According to r²SCAN+U, W2EuFrO8 (C2/c) has a hull distance of 18 meV per atom and a density of 8.42 g/cm^3.
At the r2SCAN meta-GGA level, Rb2SmTbO4 (P2/m) (remark: 4f levels left out) shows a hull distance of 2 meV per atom and a density of 6.37 g/cm^3.
At the r2SCAN meta-GGA level, ScYCF2 (P3m1) shows a hull distance of 61 meV per atom, an E_coh per atom of 6.16 eV/atom and a density of 4.59 g/cm^3.
According to r2SCAN meta-GGA, Sn2Pt2ZrHf (Pm) has a hull distance of 0.0 meV per atom, an E_coh per atom of 6.11 eV/atom, a density of 11.58 g/cm^3 and a ΔE_f with SOC of -1.118 eV/atom.
According to r2SCAN meta-GGA, RbSrH2F (P4/mmm) has a hull distance of 70 meV per atom, an E_coh per atom of 3.12 eV/atom and a density of 2.97 g/cm^3.
At the r2SCAN meta-GGA level, NpFe4P12 (Im-3) shows a hull distance of 0.0 meV per atom, an E_coh per atom of 4.31 eV/atom, a density of 5.95 g/cm^3 and a ΔE_f with SOC of -0.562 eV/atom.
According to r²SCAN+U, NpInK2Br6 (P21/c) has a hull distance of 38 meV per atom and a density of 4.05 g/cm^3.
According to r²SCAN+rVV10, CsLi2P (R-3m) has a hull distance of 0.0 meV per atom, an E_coh per atom of 2.55 eV/atom and a density of 2.94 g/cm^3.